- NbIrSi (space group Pnma): DFT (r2SCAN) vibrational free energy F_vib at T = 50 K 43 meV per atom, vibrational free energy F_vib at T = 100 K 41 meV per atom, vibrational free energy F_vib at T = 200 K 27 meV per atom, vibrational free energy F_vib at T = 298 K 4 meV per atom, vibrational free energy F_vib at T = 600 K -108 meV per atom, vibrational free energy F_vib at T = 1000 K -315 meV per atom
- Zn3TeS2 (space group Cc): DFT (r2SCAN) vibrational free energy F_vib at T = 50 K 33 meV per atom, vibrational free energy F_vib at T = 100 K 29 meV per atom, vibrational free energy F_vib at T = 200 K 10 meV per atom, vibrational free energy F_vib at T = 298 K -20 meV per atom, vibrational free energy F_vib at T = 600 K -153 meV per atom, vibrational free energy F_vib at T = 1000 K -388 meV per atom
- Ni3Ag2F8 (space group C2/m): r2SCAN+U vibrational free energy F_vib at T = 50 K 46 meV per atom, vibrational free energy F_vib at T = 100 K 43 meV per atom, vibrational free energy F_vib at T = 200 K 28 meV per atom, vibrational free energy F_vib at T = 298 K 5 meV per atom, vibrational free energy F_vib at T = 600 K -107 meV per atom, vibrational free energy F_vib at T = 1000 K -314 meV per atom
- FeBaN2 (space group Cmce): DFT (r2SCAN) vibrational free energy F_vib at T = 50 K 57 meV per atom, vibrational free energy F_vib at T = 100 K 54 meV per atom, vibrational free energy F_vib at T = 200 K 41 meV per atom, vibrational free energy F_vib at T = 298 K 19 meV per atom, vibrational free energy F_vib at T = 600 K -86 meV per atom, vibrational free energy F_vib at T = 1000 K -281 meV per atom
- zinc-blende MgS: DFT (r2SCAN) vibrational free energy F_vib at T = 50 K 46 meV per atom, vibrational free energy F_vib at T = 100 K 44 meV per atom, vibrational free energy F_vib at T = 200 K 32 meV per atom, vibrational free energy F_vib at T = 298 K 10 meV per atom, vibrational free energy F_vib at T = 600 K -96 meV per atom, vibrational free energy F_vib at T = 1000 K -294 meV per atom
- ordered Sc4.5Al1.5N (space group P-3m1): DFT (r2SCAN) vibrational free energy F_vib at T = 50 K 45 meV per atom, vibrational free energy F_vib at T = 100 K 43 meV per atom, vibrational free energy F_vib at T = 200 K 31 meV per atom, vibrational free energy F_vib at T = 298 K 10 meV per atom, vibrational free energy F_vib at T = 600 K -97 meV per atom, vibrational free energy F_vib at T = 1000 K -296 meV per atom
- CoZnTeO6 (space group P-31c): r2SCAN+U vibrational free energy F_vib at T = 50 K 75 meV per atom, vibrational free energy F_vib at T = 100 K 73 meV per atom, vibrational free energy F_vib at T = 200 K 66 meV per atom, vibrational free energy F_vib at T = 298 K 52 meV per atom, vibrational free energy F_vib at T = 600 K -25 meV per atom, vibrational free energy F_vib at T = 1000 K -181 meV per atom
- Fe3TeO8 (space group P2): r2SCAN+U vibrational free energy F_vib at T = 50 K 71 meV per atom, vibrational free energy F_vib at T = 100 K 70 meV per atom, vibrational free energy F_vib at T = 200 K 64 meV per atom, vibrational free energy F_vib at T = 298 K 50 meV per atom, vibrational free energy F_vib at T = 600 K -26 meV per atom, vibrational free energy F_vib at T = 1000 K -182 meV per atom
- AuAgF6 (space group R-3): DFT (r2SCAN) vibrational free energy F_vib at T = 50 K 43 meV per atom, vibrational free energy F_vib at T = 100 K 39 meV per atom, vibrational free energy F_vib at T = 200 K 20 meV per atom, vibrational free energy F_vib at T = 298 K -8 meV per atom, vibrational free energy F_vib at T = 600 K -133 meV per atom, vibrational free energy F_vib at T = 1000 K -357 meV per atom
- WSc2Ba3O9 (space group P-3m1): DFT (r2SCAN) vibrational free energy F_vib at T = 50 K 57 meV per atom, vibrational free energy F_vib at T = 100 K 55 meV per atom, vibrational free energy F_vib at T = 200 K 43 meV per atom, vibrational free energy F_vib at T = 298 K 23 meV per atom, vibrational free energy F_vib at T = 600 K -76 meV per atom, vibrational free energy F_vib at T = 1000 K -265 meV per atom
- MnRh2S4 (space group Fd-3m): DFT (r2SCAN) vibrational free energy F_vib at T = 50 K 46 meV per atom, vibrational free energy F_vib at T = 100 K 44 meV per atom, vibrational free energy F_vib at T = 200 K 33 meV per atom, vibrational free energy F_vib at T = 298 K 12 meV per atom, vibrational free energy F_vib at T = 600 K -92 meV per atom, vibrational free energy F_vib at T = 1000 K -288 meV per atom
- CrGaCu2O4 (space group P-3m1): r2SCAN+U vibrational free energy F_vib at T = 50 K 67 meV per atom, vibrational free energy F_vib at T = 100 K 66 meV per atom, vibrational free energy F_vib at T = 200 K 56 meV per atom, vibrational free energy F_vib at T = 298 K 40 meV per atom, vibrational free energy F_vib at T = 600 K -47 meV per atom, vibrational free energy F_vib at T = 1000 K -216 meV per atom